Computed values

- Na3OPS3 in Cmc21, No. 36: r²SCAN upper limit of the phonon spectrum 1059 cm⁻¹, highest Γ-point LO phonon wavenumber 1059 cm⁻¹, arithmetic mean of the phonon frequencies 262 cm⁻¹, equivalent Debye temperature for the first phonon frequency moment 503 K, maximum phonon gap 405 cm⁻¹, E_ZPE 48.7 meV per atom
- Ba2LaAlS5 in Cmc21: r2SCAN+rVV10 upper limit of the phonon spectrum 504 cm⁻¹, highest Γ-point LO phonon wavenumber 504 cm⁻¹, arithmetic mean of the phonon frequencies 185 cm⁻¹, equivalent Debye temperature for the first phonon frequency moment 355 K, maximum phonon gap 54 cm⁻¹, E_ZPE 34.4 meV per atom
- Ca6S5Se in C2/m, No. 12: r²SCAN upper limit of the phonon spectrum 339 cm⁻¹, highest Γ-point LO phonon wavenumber 339 cm⁻¹, arithmetic mean of the phonon frequencies 192 cm⁻¹, equivalent Debye temperature for the first phonon frequency moment 369 K, maximum phonon gap 0 cm⁻¹, E_ZPE 35.8 meV per atom
- BiKSe2 in R-3m, No. 166: r2SCAN+rVV10 upper limit of the phonon spectrum 194 cm⁻¹, highest Γ-point LO phonon wavenumber 194 cm⁻¹, arithmetic mean of the phonon frequencies 106 cm⁻¹, equivalent Debye temperature for the first phonon frequency moment 204 K, maximum phonon gap 0 cm⁻¹, E_ZPE 19.8 meV per atom
- AlLu3O6 in R-3, No. 148: r²SCAN upper limit of the phonon spectrum 678 cm⁻¹, highest Γ-point LO phonon wavenumber 676 cm⁻¹, arithmetic mean of the phonon frequencies 352 cm⁻¹, equivalent Debye temperature for the first phonon frequency moment 675 K, maximum phonon gap 57 cm⁻¹, E_ZPE 65.4 meV per atom
- LiMnPO4 in Pnma: r2SCAN+U upper limit of the phonon spectrum 1161 cm⁻¹, highest Γ-point LO phonon wavenumber 1161 cm⁻¹, arithmetic mean of the phonon frequencies 448 cm⁻¹, equivalent Debye temperature for the first phonon frequency moment 859 K, maximum phonon gap 295 cm⁻¹, E_ZPE 83.3 meV per atom
- AgMgP in F-43m, No. 216: r²SCAN upper limit of the phonon spectrum 328 cm⁻¹, highest Γ-point LO phonon wavenumber 328 cm⁻¹, arithmetic mean of the phonon frequencies 176 cm⁻¹, equivalent Debye temperature for the first phonon frequency moment 338 K, maximum phonon gap 46 cm⁻¹, E_ZPE 32.8 meV per atom
- BiMnO5P in P-1, No. 2: r2SCAN+U upper limit of the phonon spectrum 1098 cm⁻¹, highest Γ-point LO phonon wavenumber 1098 cm⁻¹, arithmetic mean of the phonon frequencies 410 cm⁻¹, equivalent Debye temperature for the first phonon frequency moment 786 K, maximum phonon gap 325 cm⁻¹, E_ZPE 76.2 meV per atom
- As3ClO6Pb2 in Pnma, No. 62: r2SCAN+rVV10 upper limit of the phonon spectrum 788 cm⁻¹, arithmetic mean of the phonon frequencies 288 cm⁻¹, equivalent Debye temperature for the first phonon frequency moment 553 K, maximum phonon gap 47 cm⁻¹, E_ZPE 53.6 meV per atom, specific heat cv at 298 K 0.317 J g⁻¹ K⁻¹
- Ca2HfO6W in P21/c, No. 14: r2SCAN+U upper limit of the phonon spectrum 797 cm⁻¹, arithmetic mean of the phonon frequencies 325 cm⁻¹, equivalent Debye temperature for the first phonon frequency moment 624 K, maximum phonon gap 59 cm⁻¹, E_ZPE 60.5 meV per atom, specific heat cv at 298 K 0.369 J g⁻¹ K⁻¹
- Ba2SrTe3 in P-3m1, No. 164: r2SCAN+rVV10 upper limit of the phonon spectrum 153 cm⁻¹, highest Γ-point LO phonon wavenumber 153 cm⁻¹, arithmetic mean of the phonon frequencies 87 cm⁻¹, equivalent Debye temperature for the first phonon frequency moment 167 K, maximum phonon gap 0 cm⁻¹, E_ZPE 16.2 meV per atom
- AlGaSb2 in I-42d, No. 122: r2SCAN+rVV10 upper limit of the phonon spectrum 324 cm⁻¹, highest Γ-point LO phonon wavenumber 324 cm⁻¹, arithmetic mean of the phonon frequencies 174 cm⁻¹, equivalent Debye temperature for the first phonon frequency moment 333 K, maximum phonon gap 80 cm⁻¹, E_ZPE 32.3 meV per atom